Computed values

ScLa2Na3Se6 (C2/m, #12) | r²SCAN+rVV10 | energy separation between the two highest valence bands: 0.00 eV
Rh8Sn (I4/mmm) | DFT (r2SCAN) | theoretical energy band gap: 0.0 eV